Calculated properties

Crystal, Space group, System, Method, Remark, Result
NaCuSe, Cmme, -, DFT-PBEsol, -, largest Cu–ligand distance in the first coordination shell 2.250 Å
non-crystalline Si₀.₈₇Sr₀.₁₃O₀.₄₆₂N₀.₉₃₉, -, -, r2SCAN+rVV10, a learned potential made the glass, harmonic vibrational heat capacity per unit mass at 500 K 0.837 J/g·K; harmonic vibrational heat capacity per unit mass at 600 K 0.893 J/g·K
TiMnRhSi, F4̄3m, -, DFT-PBEsol, -, harmonic mean of the directional hole effective masses 0.324 m_e; Hill-averaged shear modulus GH 122.9 GPa; Hill-averaged Young's modulus 315.3 GPa; elastic modulus C11 429.3 GPa; elastic modulus C12 148.9 GPa
LuAuSi, P6̄m2, -, r2SCAN + SOC, "The undoped crystal's own electrons and holes change the coefficient by 10 μV/K or more up to 10²⁰ per cm³ at 300 K, up to 10²⁰ at 600 K and up to 10²¹ at 900 K, and the second set's often at heavier doping and lower temperature too. Those values, of which some even have their sign reversed, hang on the overlap, and on giving electrons and holes the same relaxation time. r2SCAN can close a real gap. HSE06 gives these bands no gap", "σa/τ (undoped, 300 K) 98 ×10¹⁸ per Ω m s; σa/τ (undoped, 600 K) 100 ×10¹⁸ per Ω m s; σa/τ (undoped, 900 K) 100 ×10¹⁸ per Ω m s; undoped electrical conductivity over relaxation time along the c axis at 300 K 58 ×10¹⁸ per Ω m s; undoped electrical conductivity over relaxation time along the c axis at 600 K 59 ×10¹⁸ per Ω m s; undoped electrical conductivity over relaxation time along the c axis at 900 K 61 ×10¹⁸ per Ω m s"
Ca₂CdO₃, Immm, -, MACE-MPA-0 (machine-learned potential), -, bulk modulus 106 GPa
InRh₄S₈, F4̄3m, -, DFT-r2SCAN, -, 5s-projected local density of states at the Fermi level per eV per indium atom 0.003; 5p-projected local density of states at the Fermi level per eV per indium atom 0.009; 4d-projected local density of states at the Fermi level per eV per rhodium atom 1.03; 3p-projected local density of states at the Fermi level per eV per sulfur atom 0.60
tetragonal LaVO4, I41/amd, "Sc substituting for V, 1 in 6", DFT-r2SCAN, doubtful, total spin moment ms of the cell 2 μB
C8H6Br4, P-1, -, r2SCAN+rVV10, -, me* (DOS) 4.8 m_e; effective density of states in the conduction band at 300 K 2.6e+20 per cm³; ΔE to next CB 0.03 eV; effective mass of holes 7.0 m_e; mh* (DOS) 7.0 m_e; 300 K effective density of valence-band states NV 4.6e+20 per cm³
argyrodite-type Ag₇TaS₆, Pc, "S interstitial, growth conditions most conducive to defect formation", r2SCAN with HSE06 band edges, -, ΔHf (EF = E_VBM + Eg/2) 0.67 eV
LaMgZn, P-6m2, -, DFT-r2SCAN, -, formation enthalpy -0.2 eV per atom
Cs₃PO₄ (cesium orthophosphate), Pnma, -, DFT-r2SCAN, -, EFG tensor eigenvalue Vzz for P -0.47 ×10²¹ V/m²; asymmetry parameter of the electric field gradient at P 0.84
Sr₃Ga₂O₆, I4/mmm, calculated at 300 K, DFT-r2SCAN, -, median mean free path (MFP) of heat-conducting phonons 17 nm; median group velocity of heat-carrying phonons 3.3 km s⁻¹; median phonon lifetime (heat-carrying modes) 5.2 ps